Computed values

With r2SCAN + spin-orbit coupling, we obtain for Co(NH3)3(CN)3 (space group R-3) a SOC-corrected r2SCAN band gap of 3.64 eV.
With r2SCAN + spin-orbit coupling, we obtain for CdAu2Br4 (space group I-42m) a SOC-corrected r2SCAN band gap of 0.70 eV.
Calculations on C3H3NO2S2 (space group P21/c) with r2SCAN + spin-orbit coupling yield a SOC-corrected r2SCAN band gap of 2.36 eV.
With r2SCAN + spin-orbit coupling, we obtain for Ba2GaAsO (space group P21/m) a SOC-corrected r2SCAN band gap of 0.18 eV.
Calculations on KAgLaCl5 (space group C2/c) with r2SCAN + spin-orbit coupling yield a SOC-corrected r2SCAN band gap of 3.93 eV.
With r2SCAN + spin-orbit coupling, we obtain for NaGaP (space group C2/m) a SOC-corrected r2SCAN band gap of 0.77 eV.
With r2SCAN + spin-orbit coupling, we obtain for ammonium hexachloropalladate(IV) (space group Fm-3m) a SOC-corrected r2SCAN band gap of 1.20 eV.